CuSiB6 (Cmce) was studied in HSE06, where its magnetic moment equals 0.00 μB per formula unit.
Within BEEF-vdW, VZrS2Se2 (C2/m) (remark: another spin order may be lower) is found to have a magnetic moment of 1.09 μB per formula unit.
CsCdAuS2 (Cmme) was studied in r2SCAN+rVV10, where its magnetic moment equals 0.00 μB per formula unit.
Cs2KMoBrCl5 (I4mm) was studied in r²SCAN (remark: another spin order may be lower), where its magnetic moment equals 3.0 μB per formula unit.
Cs7SbTe (F-43m) was studied in r2SCAN+rVV10, where its magnetic moment equals 0.00 μB per formula unit.
MoB (P-6m2) was studied in r²SCAN, where its magnetic moment equals 0.00 μB per formula unit.
KVH2Cl2 (P4/mmm) was studied in HSE06 (remark: another spin order may be lower), where its magnetic moment equals 2.00 μB per formula unit.
Ba2PtRhN2 (Pmmm) was studied in r²SCAN, where its magnetic moment equals 0.00 μB per formula unit.
Within r²SCAN, BaCu2SnS4 (C2221) is found to have a magnetic moment of 0.00 μB per formula unit.
Within r2SCAN+rVV10, NaMgP (P4/nmm) is found to have a magnetic moment of 0.00 μB per formula unit.
ScCu2O4 (I4_1/a) was studied in HSE06 (remark: other calculations of this phase find no net moment), where its magnetic moment equals 1.00 μB per formula unit.
Within r2SCAN+rVV10, Nb4H3Se2S6 (P6_3/mmc) (remark: the magnetic order is undecided) is found to have a magnetic moment of 0.81 μB per formula unit.